Within GGA-PBEsol, V$_2$CAs MAX phase is found to have a resistivity at 300 K of a square wire 8 nm wide of 30.7 μΩ cm. C3 U1 Zr2 [Immm, No. 71] was studied in GGA-PBEsol, where its resistivity at 300 K of a square wire 8 nm wide equals 17.9 μΩ cm. CeMg2Si2-type BaPd$_2$As$_2$ was studied in GGA-PBEsol, where its resistivity at 300 K of a square wire 8 nm wide equals 48.8 μΩ cm. Cr1 Ru1 Ta2 [Fm$\bar{3}$m, No. 225] was studied in GGA-PBEsol, where its resistivity at 300 K of a square wire 8 nm wide equals 30.8 μΩ cm.